DFT-r2SCAN predicts that Pt₃Bi₂Sb [Cmcm] has a zz component of the Bi electric-field-gradient tensor in its principal axis system of -4.20 ×10²¹ V/m², a size of the Bi NMR quadrupolar coupling C_Q of 42.8 MHz and a highest NQR transition frequency for Bi of 7.13 MHz.
DFT-r2SCAN gives V2MnPd6 [C2/m] a zz component of the V electric-field-gradient tensor in its principal axis system of -0.95 ×10²¹ V/m², a (V_xx − V_yy)/V_zz at the V site of 0.23, a size of the V NMR quadrupolar coupling C_Q of 1.19 MHz, a highest NQR transition frequency for V of 0.253 MHz, a zz component of the Mn electric-field-gradient tensor in its principal axis system of -2.27 ×10²¹ V/m² and a (V_xx − V_yy)/V_zz at the Mn site of 0.11.
DFT-r2SCAN predicts that SrGa₂Al₂ [P4/nmm] has a zz component of the Sr electric-field-gradient tensor in its principal axis system of 1.77 ×10²¹ V/m², a (V_xx − V_yy)/V_zz at the Sr site of 0.00, a size of the Sr NMR quadrupolar coupling C_Q of 13.0 MHz and a highest NQR transition frequency for Sr of 2.17 MHz.
DFT-r2SCAN gives ZrRhGa [P63/mmc] a zz component of the Ga electric-field-gradient tensor in its principal axis system of 9.48 ×10²¹ V/m², a (V_xx − V_yy)/V_zz at the Ga site of 0.00, a size of the Ga NMR quadrupolar coupling C_Q of 39.2 MHz and a highest NQR transition frequency for Ga of 19.6 MHz.
DFT-r2SCAN predicts that BaMg₆Al₃ [P2₁/c] has a zz component of the Ba electric-field-gradient tensor in its principal axis system of 1.84 ×10²¹ V/m², a (V_xx − V_yy)/V_zz at the Ba site of 0.24, a size of the Ba NMR quadrupolar coupling C_Q of 10.5 MHz and a highest NQR transition frequency for Ba of 5.30 MHz.
r2SCAN+rVV10 predicts that Hg₂AsCl₂ [C2/m] has a zz component of the As electric-field-gradient tensor in its principal axis system of 10.8 ×10²¹ V/m², a (V_xx − V_yy)/V_zz at the As site of 0.07, a size of the As NMR quadrupolar coupling C_Q of 81.6 MHz and a highest NQR transition frequency for As of 40.8 MHz.
DFT-r2SCAN predicts that BaTiNiP₂ [I4̄m2] has a zz component of the P electric-field-gradient tensor in its principal axis system of 4.08 ×10²¹ V/m² and a (V_xx − V_yy)/V_zz at the P site of 0.88.
DFT-r2SCAN predicts that LaCu₄Zn [F4̄3m] has a zz component of the La electric-field-gradient tensor in its principal axis system of 0.00 ×10²¹ V/m², a zz component of the Cu electric-field-gradient tensor in its principal axis system of -5.12 ×10²¹ V/m², a (V_xx − V_yy)/V_zz at the Cu site of 0.00, a size of the Cu NMR quadrupolar coupling C_Q of 27.3 MHz, a highest NQR transition frequency for Cu of 13.6 MHz and a zz component of the Zn electric-field-gradient tensor in its principal axis system of 0.00 ×10²¹ V/m².
r2SCAN+rVV10 gives Cs₃K₂AuSb₂ [R3̄m] a zz component of the K electric-field-gradient tensor in its principal axis system of 1.11 ×10²¹ V/m², a (V_xx − V_yy)/V_zz at the K site of 0.00, a size of the K NMR quadrupolar coupling C_Q of 1.62 MHz, a highest NQR transition frequency for K of 0.808 MHz, a zz component of the Sb electric-field-gradient tensor in its principal axis system of 13.9 ×10²¹ V/m² and a (V_xx − V_yy)/V_zz at the Sb site of 0.00.
DFT-r2SCAN predicts that ScNiAu₂ [I4̄m2] has a zz component of the Sc electric-field-gradient tensor in its principal axis system of 0.03 ×10²¹ V/m², a zz component of the Ni electric-field-gradient tensor in its principal axis system of -1.16 ×10²¹ V/m², a (V_xx − V_yy)/V_zz at the Ni site of 0.00, a size of the Ni NMR quadrupolar coupling C_Q of 4.54 MHz and a highest NQR transition frequency for Ni of 2.27 MHz.
DFT-r2SCAN predicts that Hf₈MnCo₂ [C2/m] has a zz component of the Mn electric-field-gradient tensor in its principal axis system of 2.64 ×10²¹ V/m², a (V_xx − V_yy)/V_zz at the Mn site of 0.42, a size of the Mn NMR quadrupolar coupling C_Q of 21.1 MHz, a highest NQR transition frequency for Mn of 6.13 MHz, a zz component of the Co electric-field-gradient tensor in its principal axis system of 4.58 ×10²¹ V/m² and a (V_xx − V_yy)/V_zz at the Co site of 0.76.
DFT-r2SCAN gives SrPa₄O₁₀ [I4/mmm] a zz component of the Sr electric-field-gradient tensor in its principal axis system of -6.24 ×10²¹ V/m², a (V_xx − V_yy)/V_zz at the Sr site of 0.00, a size of the Sr NMR quadrupolar coupling C_Q of 46.0 MHz and a highest NQR transition frequency for Sr of 7.67 MHz.